First-principles data

Cs2BaCl4 (Pbam) by r²SCAN+rVV10 => distance between the nearest barium and chlorine atoms 3.01 Å, distance between the nearest cesium and chlorine atoms 3.41 Å
BaSrAg3 (Cmcm) by r²SCAN => Ba-5d N(EF) per eV per Ba atom 0.63, Sr-4d N(EF) per eV per Sr atom 0.60, Ag-4d N(EF) per eV per Ag atom 0.025
As2Te3 (P2_1/c) by r²SCAN+rVV10 => ρ_calc 5.73 g/cm^3, signed distance to the hull of all other phases (positive above) 23 meV per atom, cohesive energy 2.71 eV/atom [experiment: density = 6.1 g/cm³; As2Te3 (C2/m): cohesive energy = 2.64 eV per atom (heats of formation)]
YNi2Cu2Zn (Cmmm) by r²SCAN => ρ_calc 7.74 g/cm^3, signed distance to the hull of all other phases (positive above) 2 meV per atom, cohesive energy 4.08 eV/atom, density of states at the Fermi energy 0.58 per eV per atom